We ran r²SCAN on Mg$_8$Ni$_2$In$_3$ (space group Cmmm) and found that its ρλ along the worst axis is 27.2 ×10⁻¹⁶ Ω m².
We ran r²SCAN on NiAs$_2$O$_6$ (space group P$\bar{3}$1m) and found that its V/N is 9.7 Å³ per atom.
We ran r²SCAN on Cs$_2$Pb$_2$(CO$_3$)TeF$_2$ (space group P$\bar{6}$m2) and found that its density is 5.83 g/cm³, its formation energy ΔE$_{cp}$ relative to the most competing phases is 29 meV atom⁻¹ and its cohesive energy is 4.26 eV per atom.
We ran HSE on Pt in place of Co at the interface of CoSi2(111) on Si(111), type A (1.95×10¹⁴ per cm²) (remark: another sort of site lies lower; the contact is strongly strained; an idealized interface; the same calculation in r2SCAN failed its lab check) and found that its E(Si site, 2nd atomic layer of Si) − E(main interface site) is 0.00 eV, its energy at the Co site in the second atomic layer of CoSi$_2$ relative to the main interface site is 0.00 eV and its energy at the Co site in bulk CoSi$_2$ relative to the main interface site is -0.54 eV.
We ran r²SCAN+rVV10 on ML BiOI on an Al(111) electrode and found that its rigid work of separation is 0.295 J/m2, its vertical distance between the monolayer and the surface is 3.583 Å, its WF of the contact is 4.124 eV and its change in E$_{vac}$ after adding the 2D layer is 0.262 eV.
We ran LDA+SOC on NaTiSe$_2$ (space group I$\bar{4}$m2) and found that its net magnetic moment μ is 0.18 μB per atom.
When InAl$_2$N$_3$ (space group Cmc2$_1$) is calculated with r²SCAN + SOC, the spin-orbit-induced spin splitting in the valence band is 1 meV and the spin-splitting energy ΔE (CB) is 0.00 meV.
We ran r²SCAN+rVV10 on GaP(100) (F$\bar{4}$3m) with an InGaP$_2$(001) (P$\bar{4}$m2) [zincblende (100)] overlayer, lattice match 2 and found that its minimum distance across the interface is 2.35 Å and its interface dipole barrier is 0.00 eV.